First-principles data

## Ca2RhAl3 (P63/mmc)
PBEsol results
unit cell volume: 231.8 Å³
number of atoms in the cell: 12

## indium monotelluride (P63/mmc, no. 194)
PET-OMat-S+D3(BJ) (machine-learned potential) results
cell volume: 283.4 Å³
number of atoms in the cell: 8

## Cu5Ni3 (Cm, no. 8)
PBEsol results
unit cell volume: 175.8 Å³
number of formula units Z: 2
volume per atom: 10.98 Å³

## Tl4US4 (C2/m)
r²SCAN+rVV10 results
volume of the unit cell (Z = 2): 500.0 Å³

## Cr3O8Os (Pmmm, no. 47)
r²SCAN results
cell volume (Z = 1): 118.6 Å³

## iridium
LAK results
unit-cell volume (4 atoms): 58.47 Å³

## Na3S3SeTa (R3c, no. 161)
r²SCAN+rVV10 results
conventional cell volume (hexagonal axes, Z = 6): 1127 Å³

## tantalum oxytrifluoride (Immm, no. 71)
r²SCAN+rVV10 results
unit cell volume (10 atoms): 125.5 Å³
volume per atom: 12.55 Å³

## CrFeO8P2 (P21/m, no. 11)
PBE+U results
unit cell volume (24 atoms): 278.6 Å³

## rock-salt magnesium telluride
PBE results
unit cell volume (Z = 4): 213.1 Å³

## CaIn7MgSr (Pmm2, no. 25)
r²SCAN results
unit cell volume: 279.7 Å³
number of atoms in the cell: 10
volume per atom: 27.97 Å³

## Ba2GeSe4 (P21/m, no. 11)
r²SCAN+rVV10 results
volume of the conventional unit cell: 429.5 Å³
number of atoms in the cell: 14
volume per atom: 30.68 Å³

## RhPd4In5 (P4/mmm)
r²SCAN results
cell volume V: 172.3 Å³
number of atoms in the cell: 10

## NbSbBr (R3m)
optB88-vdW results
unit cell volume (hexagonal axes, Z = 3): 229.1 Å³

## PbInNpBr6 (P-31c)
r²SCAN+U results
unit cell volume (Z = 2): 711.0 Å³

## PbTe2Tl2 (R-3m, no. 166)
r²SCAN+rVV10 results
conventional cell volume (hexagonal axes, 30 atoms): 1054 Å³

## BaO5SnSr2 (Immm, no. 71)
r²SCAN results
conventional cell volume (Z = 2): 290.0 Å³

## Ga6InP7 (Imm2, no. 44)
HSE06 results
volume of the conventional unit cell (Z = 2): 590.7 Å³
volume per atom: 21.09 Å³

## Tb2MgSe4 (Fd-3m)
r²SCAN results
cell volume (56 atoms): 1583 Å³
volume per atom: 28.26 Å³

## C2SiW (P63mc, no. 186)
MACE-MPA-0 (machine-learned potential) results
unit-cell volume (Z = 2): 91.86 Å³

## Sn3Si4C3Ge4 (R3m)
rVV10 results
conventional cell volume (hexagonal axes, Z = 3): 808.9 Å³

## chromium(III) fluoride (R-3c, no. 167)
r²SCAN results
conventional cell volume (hexagonal axes): 280.8 Å³
number of atoms in the cell: 24

## Br6PdPt (R-3, no. 148)
PBEsol results
cell volume (hexagonal axes, 24 atoms): 582.2 Å³
volume per atom: 24.26 Å³

## Bi2O6PbTi (P21, no. 4)
r²SCAN results
unit cell volume: 325.8 Å³
number of atoms in the cell: 20